The (11-1) surface of Cd5ZnO6 in C2/m (ending in O over 2 Cd, from the bulk band edges) was studied in DFT-r2SCAN, where its E_vac − E_VBM equals 5.3 eV.
CaHfN2 in R-3m (temperature: 300, mass of: Ca, mass: 7.0) was studied in Boltzmann equation in the hybrid HSE06, with Ca's mass set to 7, where its wave-like tunneling fraction of κ_L at 300 K from the HSE06 Boltzmann transport equation with one element's atomic mass altered equals 2.05 %, its four-phonon scattering fraction for heat-carrying phonons at 300 K (BTE, HSE06, one element's mass changed) equals 8.5 %, its MFP above which phonons carry half of the heat at 300 K (HSE06 Boltzmann transport, mass of one element altered) equals 36.6 nm, its HSE06 phonon BTE thermal conductivity in the a direction at 300 K with a modified mass for one atomic species equals 17.36 W m-1 K-1, its b-axis lattice thermal conductivity κ_lat at 300 K with mass substitution on one element (HSE06, phonon BTE) equals 17.36 W m-1 K-1 and its κ_lat,c (300 K, BTE, HSE06, mass substitution on one element) equals 11.30 W m-1 K-1.
Within DFT-r2SCAN, Sc4Rh2ZnGa in R-3m (remark: metallic, and in good metals electrons carry most of the heat) is found to have a bulk/shear modulus ratio of 2.54, a longitudinal sound velocity of 5.33 km s⁻¹, a transverse sound velocity of 2.71 km s⁻¹, an average elastic wave velocity v_m of 3.03 km s⁻¹, a Debye temperature (Θ_D) of 348 K and a minimum lattice thermal conductivity of 0.89 W m-1 K-1.
Within PET-OMAD-S+D3(BJ) (machine-learned potential), HgF2 (mercuric fluoride) in Pnma (uniaxial [100] strain of +3%, laterally clamped) is found to have a lowest zone-center optical phonon frequency (negative if imaginary) of 32.91 cm^-1.
K2PbGeBr6 in R3 was studied in DFT-HSE06, where its computed smallest direct gap equals 2.38 eV, its computed E_gap with SO coupling equals 1.64 eV and its computed lowest direct energy gap with spin–orbit effects equals 1.64 eV.
CaPbMnCl6 in P-31c was studied in r2SCAN+U+rVV10, where its in-plane (ab) hole effective mass equals 2.2 m0 and its hole effective mass along the c axis equals 8.9 m0.
Within r2SCAN+U, CaLa2Mn3O9 in P-3c1 is found to have a Bader partial charge averaged over Ca sites of 1.62 e, a Bader partial charge averaged over La sites of 2.16 e, a Bader partial charge averaged over Mn sites of 1.87 e and a Bader partial charge averaged over O sites of -1.28 e.
Within r2SCAN+rVV10, BaMgTe2 in Pnma is found to have an E_hull of 37 meV atom⁻¹, a cohesive energy E_c of 3.80 eV/atom, a density ρ of 4.98 g/cm³ and a ΔE_f with SOC of -1.532 eV/atom.
Within DFT-r2SCAN, an electron trapped by its own lattice distortion in CaTa2O(P4O13)(P2O7) in C2/m is found to have a stabilisation energy of the self-trapped state of 0.63 eV, a level position below the CBM of 1.55 eV, a distortion energy E_dist of 0.92 eV and an activation energy for hopping of 0.10 eV.
Within SevenNet-0 (machine-learned potential), Ti3CrN4 in R-3m is found to have a bulk modulus K of 279 GPa.
Ba4HfS6 in R-3c was studied in r2SCAN+rVV10 shifted to the HSE06 gap, where its real part of the refractive index at 589 nm with the electric field perpendicular to c equals 2.45 and its refractive index at 589 nm for light polarized along c equals 2.48.
Within DFT-r2SCAN, CrPd3 in I4/mmm is found to have a DOS at the Fermi level of 1.27 per eV per atom.
Within PET-MAD-S 1.6+D3(BJ) (machine-learned potential), stannite Cu2HgSiTe4 in I-42m (+2% biaxial strain in the (110) plane) is found to have a lowest zone-center optical phonon frequency (negative if imaginary) of 34.51 cm^-1.
Within DFT-r2SCAN, YMg2 in Pnma is found to have an interband ε_2 at 0.5 eV of 61, an interband ε_2 at 0.75 eV of 41, an interband ε_2 at 1 eV of 37, an interband ε_2 at 1.25 eV of 27, an interband ε_2 at 1.5 eV of 20 and an interband ε_2 at 2 eV of 17.
Within r2SCAN with HSE06 band edges, a S antisite on the In site (S_In) in CuAu-ordered copper indium sulfide is found to have an unpaired-spin count for q = 0 of 1 and an unpaired-spin count for q = -1 of 0.00.
Ca3RhSi3 in Cmcm was studied in DFT-r2SCAN, where its computed E_g equals 0.0 eV.